Crystal & Space group & System & Functional & Result \\
\hline
AlV$_{5}$ & P4/mmm & - & r²SCAN & lowest zone-center optical phonon frequency (negative if imaginary) 112.8 cm^-1 \\
Ba$_{2}$S$_{3}$Sr & P$\bar{3}$m1 & - & GGA-PBEsol & lowest zone-center optical phonon frequency (negative if imaginary) 67.12 cm^-1; ⟨ε$_{∞}$⟩ 4.977; isotropic average of the lattice thermal conductivity tensor at room temperature 4.356 W/m-K; in-plane (⊥ c) lattice thermal conductivity at room temperature 4.236 W/m-K; lattice contribution to the c-axis thermal conductivity at room temperature 4.597 W/m-K; isotropic average of the lattice thermal conductivity tensor at room temperature in the absence of isotopic disorder 4.375 W/m-K \\
Ta2InC & P63/mmc & - & GGA-PBEsol & lowest zone-center optical phonon frequency (negative if imaginary) 53.77 cm^-1 \\
ScHAt2 & P63/mmc & - & PET-MAD-S 1.6+D3(BJ) (machine-learned potential) & lowest zone-center optical phonon frequency (negative if imaginary) 16.27 cm^-1 \\
SiGe4C & P3m1 & +2.25% uniaxial strain along [1-100] & GGA-PBEsol & lowest zone-center optical phonon frequency (negative if imaginary) 62.47 cm^-1 \\
CuNi$_{2}$W & I$\bar{4}$m2 & lattice fixed to that of WPtNi$_{2}$ & GGA-PBEsol & lowest zone-center optical phonon frequency (negative if imaginary) 144.5 cm^-1 \\
Mo$_{4}$N$_{4}$Zr & I4/m & - & r²SCAN & lowest zone-center optical phonon frequency (negative if imaginary) -72.22 cm^-1 \\
O$_{6}$V$_{2}$Zn & Amm2 & - & r²SCAN+D3(BJ) & lowest zone-center optical phonon frequency (negative if imaginary) 37.12 cm^-1; ⟨ε$_{∞}$⟩ 3.821; n$_{avg}$ (long-wavelength limit, mean over directions) 1.955 \\
HfN$_{2}$Y & R$\bar{3}$m & - & optB88-vdW & lowest zone-center optical phonon frequency (negative if imaginary) 135.2 cm^-1 \\
CaO$_{6}$Ta$_{2}$ & P4/mmm & - & GGA-PBEsol & lowest zone-center optical phonon frequency (negative if imaginary) -38.29 cm^-1; ⟨ε$_{∞}$⟩ 5.226; n$_{avg}$ (long-wavelength limit, mean over directions) 2.286; extraordinary minus ordinary refractive index -0.002 \\
Cu$_{2}$GeTe$_{3}$ & Imm2 & - & r²SCAN & lowest zone-center optical phonon frequency (negative if imaginary) 48.70 cm^-1 \\
Ni$_{2}$Si$_{2}$Sr & I4/mmm & biaxial ε$_{∥}$ = -1.2%, (001) plane & MACE-MPA-0 (machine-learned potential) & lowest zone-center optical phonon frequency (negative if imaginary) 104.6 cm^-1 \\
SnTe & Pnma & - & r²SCAN+rVV10 & lowest zone-center optical phonon frequency (negative if imaginary) 21.17 cm^-1 \\
NaO$_{2}$Rb$_{5}$Te & P4/mmm & - & r²SCAN & lowest zone-center optical phonon frequency (negative if imaginary) 45.55 cm^-1 \\
Au$_{5}$In & C2/m & - & r²SCAN & lowest zone-center optical phonon frequency (negative if imaginary) 39.65 cm^-1 \\
Ir$_{2}$Y$_{2}$Zn & Immm & - & GGA-PBEsol & lowest zone-center optical phonon frequency (negative if imaginary) 90.75 cm^-1; electron-phonon coupling strength λ 0.373; mean free path l$_{e}$ of conduction electrons at room temperature 7.063 nm \\